Crystal & Case & Functional & Remark & Result \\
\hline
a-NbO (atomic ratio Nb:O = 28.6:71.4) & Ni$_{\mathrm{i}}$, mean value for the sites sampled & HSE06 & this method failed its lab check; a learned potential made the glass; only 3 of 6 sites gave a value & effective correlation energy U for charge state +2 2.04 eV \\
a-ZrO (atomic ratio Zr:O = 33.3:66.7) & Zn$_{\mathrm{i}}$, mean value for the sites sampled & HSE06 & this method failed its lab check; a learned potential made the glass & effective correlation energy U for charge state +1 -0.65 eV \\
a-GeO (atomic ratio Ge:O = 33.3:66.7) & electrons trapped by the film itself, mean value for the sites sampled & HSE06 & this method failed its lab check; a learned potential made the glass & effective correlation energy U for charge state -1 -1.04 eV \\
a-LaSiO (atomic ratio La:Si:O = 18.2:18.2:63.6) & V$_{\mathrm{Si}}$, mean value for the sites sampled & HSE06 & this method failed its lab check; a learned potential made the glass & effective correlation energy U for charge state -3 -0.84 eV \\